Calculated properties

[r2SCAN+rVV10] Sm5In2Te2 [Cmce]: unit cell volume (Z = 4) = 1069 Å³
[DFT-r2SCAN] LuNi4As2 [P42/mnm]: unit-cell volume = 189.4 Å³, number of formula units Z = 2
[r2SCANh] pseudobrookite-type TiGa2O5: unit cell volume (Z = 4) = 351.7 Å³
[DFT (LDA)] tantalum diarsenide (TaAs2) [C2/m]: volume of the unit cell = 208.4 Å³, number of atoms in the cell = 12
[MACE-MPA-0 (machine-learned potential)] CsCl-type RhIn: cell volume V (2 atoms) = 33.95 Å³, volume per atom = 16.97 Å³
[r2SCAN+rVV10] Be2KF5 [C2]: cell volume V (16 atoms) = 198.7 Å³
[DFT (LDA)] Ir3Si [P4/mmm]: unit-cell volume (Z = 1) = 53.16 Å³
[DFT-PBEsol] Nb3Ru4Cu [I4/mmm]: volume of the unit cell (16 atoms) = 236.0 Å³
[BEEF-vdW] iron (Fe) [R-3m]: unit cell volume (hexagonal axes, 9 atoms) = 92.56 Å³, volume per atom = 10.28 Å³
[DFT-r2SCAN] Pt6TaY [P4/mmm]: unit-cell volume (8 atoms) = 131.2 Å³
[PBE+D3(BJ)] W2S3Se [P3m1]: unit cell volume (6 atoms) = 107.9 Å³, volume per atom = 17.98 Å³
[DFT-r2SCAN] AgPd2Re2 [P-3m1]: unit cell volume (10 atoms) = 151.9 Å³
[DFT-PBEsol] CuSn4 [Ccce]: conventional cell volume (20 atoms) = 466.6 Å³
[r2SCAN+rVV10] Cu2AgPO4 [P1]: unit cell volume (Z = 10) = 929.6 Å³
[DFT-PBEsol] Ti2Nb3N5 [I4/mmm]: unit cell volume (Z = 2) = 201.2 Å³
[DFT-r2SCAN] HgMnSeTe [P3m1] (remark: not the ground state): conventional cell volume (12 atoms) = 366.8 Å³, volume per atom = 30.57 Å³
[DFT-r2SCAN] Fe7Ni [Im-3m]: cell volume = 185.8 Å³, number of formula units Z = 2
[DFT-PBEsol] Ti5Sc3N8 [R-3m]: cell volume V (hexagonal axes) = 475.0 Å³, number of atoms in the cell = 48
[r2SCAN+rVV10] TiCdAg2S4 [Pmn2_1]: unit-cell volume (16 atoms) = 366.9 Å³
[r2SCAN+U+rVV10] Cu3K4Br10 [I4/mmm]: unit cell volume (Z = 2) = 930.2 Å³, volume per atom = 27.36 Å³
[DFT-PBE] ZnV6P [Pm-3]: volume of the unit cell (8 atoms) = 103.8 Å³, volume per atom = 12.97 Å³
[DFT-HSE06] MoO3 [P6/mmm]: unit cell volume (4 atoms) = 41.40 Å³, volume per atom = 10.35 Å³
[DFT-PBEsol] PbRaTeO6 [P312]: unit cell volume = 154.5 Å³, number of atoms in the cell = 9, volume per atom = 17.17 Å³
[DFT-PBEsol] TiSnBa2O6 [P4/mmm]: unit cell volume = 133.8 Å³, number of atoms in the cell = 10
[PBE+D3(BJ)] Sn2SSe3 [P3m1]: unit cell volume = 148.7 Å³, number of formula units Z = 1
[r2SCANh] Ir2Ho [Fd-3m]: unit cell volume = 420.0 Å³, number of atoms in the cell = 24
[DFT-r2SCAN] Ni2Mn4As [P4/mmm]: volume of the conventional unit cell (Z = 1) = 103.6 Å³
[DFT-r2SCAN] EuPd3 [Pm-3m]: conventional cell volume (4 atoms) = 71.64 Å³, volume per atom = 17.91 Å³
[r2SCAN+D4] chalcopyrite copper gallium disulfide: volume of the unit cell = 293.6 Å³, number of atoms in the cell = 16
[PET-OMAD-S (machine-learned potential)] Mg2AsN3 [Cmc2_1]: cell volume V = 292.5 Å³, number of atoms in the cell = 24
[DFT (LDA)] MgAgAs [F-43m]: conventional cell volume (12 atoms) = 230.7 Å³
[DFT-PBEsol] NbC [P63mc]: conventional cell volume = 149.2 Å³, number of atoms in the cell = 12